1. Na₂SnBi in P4/mmm: r2SCAN+rVV10 reflectance at 633 nm 68 %, contrast of the reflectance between polarisations at 633 nm 85 points